First-principles data

Formula & Space group & Functional & Principal EFG component Vzz at the Sn site [×10²¹ V/m²] & Asymmetry parameter of the electric field gradient at Sn \\
\hline
Sn2Rh2Mg & P4/mbm, #127 & r2SCAN & 6.81 & 0.62 \\